DFT results

MnRhSb (manganese rhodium antimonide) (P4/nmm) was studied in r²SCAN (remark: the magnetic order is undecided), where its net magnetic moment equals 0.00 μB/formula unit.

Within r²SCAN, SrHg2F6 (I4/mmm) is found to have a net magnetic moment of 0.00 μB/formula unit.